Ca3PaPu2N6 in C2/m; r2SCAN; N(E_F) with SOC: 0.40 per eV per atom
CaLaTe2 in R-3m; r2SCAN+rVV10; N(E_F) with SOC: 0.47 per eV per atom